DFT results

| Compound | Space group | Functional | Remark | Result |
|---|---|---|---|---|
| LuFeSi | I4/mmm | r2SCAN meta-GGA | doubtful: it relaxed to a cell whose proportions differ from the given one's by over 8% | cell volume 204.7 Å³; number of atoms in the cell 12; volume per atom 17.06 Å³ |
| anti-Ruddlesden-Popper Ca₄Sb₂O | I4/mmm | PET-OMAD-S (machine-learned potential) | - | conventional cell volume 346.8 Å³; number of formula units Z 2 |
| La₂SiN₃ | Cmce | r2SCAN meta-GGA | - | unit cell volume (48 atoms) 718.1 Å³ |
| ZrCo2Al | I4/mmm | PET-OMat-S (machine-learned potential) | - | cell volume (8 atoms) 111.4 Å³ |
| ZrWGe | Ima2 | PET-OMAD-S (machine-learned potential) | - | unit cell volume 204.1 Å³; number of formula units Z 4 |
| wurtzite zinc selenide | P6₃mc | PET-OMAD-S (machine-learned potential) | - | unit-cell volume (4 atoms) 89.50 Å³; volume per atom 22.37 Å³ |
| SnSi₂GeSe₈ | C2 | r2SCAN meta-GGA | - | volume of the unit cell 683.6 Å³; number of formula units Z 2 |
| SrCuTeF | P4/nmm | HSE06 hybrid DFT | - | cell volume 167.8 Å³; number of formula units Z 2 |